Simulation summary

## RhMnLaGe₂ in I4̄m2, tetragonal
DFT (r2SCAN) results
log moment slope with log volume: 0.56
hydrostatic bulk modulus: 107 GPa

## Sc6In2N in Fm-3m
DFT (r2SCAN) results
log moment slope with log volume: 1.20
hydrostatic bulk modulus: 80.8 GPa

## Fe3Ru in Pmmn
DFT (r2SCAN) results
log moment slope with log volume: 0.80
hydrostatic bulk modulus: 179 GPa

## NiCeAs in P6̄m2, hexagonal
DFT (r2SCAN) results
log moment slope with log volume: 0.91
hydrostatic bulk modulus: 99.4 GPa